- Sr2NdTaO6 (P21/c): r2SCAN meta-GGA rms displacement at 298 K (Ta, a) 0.059 Å, rms displacement at 298 K (Ta, b) 0.058 Å, rms displacement at 298 K (Ta, c) 0.058 Å, rms displacement at 298 K (O, a) 0.094 Å, rms displacement at 298 K (O, b) 0.095 Å, rms displacement at 298 K (O, c) 0.097 Å
- tetragonal AmOCl (No. 129): mBEEF (remark: doubtful) density of states within about 0.4 eV of the Fermi level 1.333 states/eV per atom, spin polarisation near the Fermi level 100 %
- Cs2ScCl5 (P4/mmm): r2SCAN meta-GGA bulk modulus 13 GPa
- orthorhombic Fe3GdO6 (No. 62): HSE06, on the structure from r2SCAN, of the electrons alone, at long wavelengths refractive index in HSE06 2.302, birefringence in HSE06 0.067
- orthorhombic Ag4YSi2 (No. 65): r2SCAN meta-GGA colour CIELAB (L*) 74, colour CIELAB (a*) 7, colour CIELAB (b*) 3, colour CIELAB (C*) 7
- orthorhombic Pd3Pt (No. 65): HSE06 hybrid DFT (remark: doubtful: it includes the strain energy of another functional's geometry) formation energy -0.02 eV per atom
- rhombohedral GaInZnO4 (No. 160), nitrogen atom occupying an oxygen lattice site (N(O)), position 3a, x/a = 0, y/b = 0, z/c = 0.1: r2SCAN with HSE06 band edges emission width at 300 K (hole capture at charge -1) 0.55 eV
- monoclinic Sc8Se3S4 (No. 12): r2SCAN meta-GGA permittivity at 633 nm (ε1) -6.7, permittivity at 633 nm (ε2) 8.7
- ilmenite-type SnCaO3: the study of doping limits (r2SCAN, against HSE06's band edges) n-type doping limit below the conduction-band bottom 0.14 eV, p-type doping limit above the valence-band top 1.72 eV
- tetragonal EuCeTe4 (No. 99): r2SCAN+rVV10 states at Fermi level with spin-orbit coupling 0.91 per eV per atom
- rhombohedral RuRbCl6 (No. 166): r2SCAN+rVV10 volume 26.4 Å³ per atom
- triclinic Mn7Sb10O18Br8 (No. 2): r2SCAN+U+rVV10 electrons per atom (filled shells, Mn 3d) 5.2, band centre from the valence band top (filled shells, Mn 3d) -2.84 eV, electrons per atom (filled shells, Sb 5s) 1.6, band centre from the valence band top (filled shells, Sb 5s) -6.77 eV, electrons per atom (filled shells, Sb 5p) 1.5, band centre from the valence band top (filled shells, Sb 5p) -4.12 eV
- tetragonal LuOBr (No. 129), 300 K: r2SCAN+rVV10 median speed (heat carriers along the best direction) 1.9 km/s, median lifetime (heat carriers along the best direction) 4.9 ps
- 2H-AlN, hydrogen in an interstitial position (H(i)), in the growth regime where the defect forms most readily: r2SCAN with HSE06 band edges formation energy with Fermi level in mid gap 2.62 eV
- orthorhombic Mo3W (No. 65): r2SCAN meta-GGA absorption of a small sphere in water (400 to 700 nm) 9.0 μm²/μm³, absorption of a small sphere in water (700 to 1350 nm) 4.8 μm²/μm³
- rhombohedral ThLiNSe (No. 166), [11-20]–[1-100] shear strain: +2.25%: r2SCAN meta-GGA lowest optical phonon at the zone centre (negative if imaginary) 83.00 cm⁻¹
- trigonal Zn2CaP2 (No. 164), (10-11) face, Zn-terminated, with P beneath, from the bulk band edges: HSE06 hybrid DFT surface electron affinity 2.61 eV
- SrCaAuZn (Amm2): r2SCAN meta-GGA states at the Fermi level per eV per atom of its element (Sr 4d) 0.72, states at the Fermi level per eV per atom of its element (Ca 3d) 0.52, states at the Fermi level per eV per atom of its element (Au 5d) 0.043, states at the Fermi level per eV per atom of its element (Zn 3d) 0.005
- tetragonal PtPd6Fe (No. 123): r2SCAN meta-GGA magnetic moment 0.72 μB per atom
- Tl2PdCl4 (P4/mmm): r2SCAN and r2SCAN+rVV10 static dielectric constant 10.0
- orthorhombic Ba5Sb9 (No. 43): r2SCAN+rVV10 states at Fermi level with spin-orbit coupling 0.29 per eV per atom
- orthorhombic Ni4MnFe2 (No. 44): DFT (PBEsol) (remark: doubtful) volume 10.6 Å³ per atom
- CaSeO4·2H2O (C2/c), holes: r2SCAN+SOC (remark: The holes are so heavy that they may hop rather than move in bands, which the calculation assumes) Seebeck coefficient at 300 K (doping 1e+18 per cm³) 778 μV/K, Seebeck coefficient at 300 K (doping 1e+19 per cm³) 580 μV/K, Seebeck coefficient at 300 K (doping 1e+20 per cm³) 381 μV/K, Seebeck coefficient at 300 K (doping 1e+21 per cm³) 180 μV/K
- ZnInAsTe (R3m), interstitial H: HSE06 hybrid DFT transition level above valence band (+1/0) 1.01 eV, transition level below conduction band (+1/0) 0.00 eV